First-principles data

crystal & symmetry & method & cell volume V (hexagonal axes) [Å³] & number of formula units Z \\
\hline
Sn₃GeS₄ & R3, No. 146 & r2SCANh & 4850 & 24 \\